DFT results

Ta5Ru (C2/m)
functional: r²SCAN
shortest distance from Ta to its first shell of neighbours: 2.771 Å
longest distance from Ta to its first shell of neighbours: 3.310 Å